First-principles data

r2SCAN+U predicts that Mo3(PO4)4 (space group P21/c) has a net moment of 6.00 μB/formula unit.